GaHgInS₄ (space group I4̄, No. 82) was studied in r2SCAN+rVV10, where its enthalpy of formation equals -0.64 eV per atom.

CaCuZn (space group P6̄m2, No. 187) (no spin) was studied in r2SCAN, where its enthalpy of formation equals -0.19 eV per atom.

AgAuBr4 (space group Ibam) was studied in r2SCAN+rVV10, where its enthalpy of formation equals -0.26 eV per atom.

Within r2SCAN, B₄Mg₂Nb (space group Immm, No. 71) is found to have an enthalpy of formation of -0.33 eV per atom.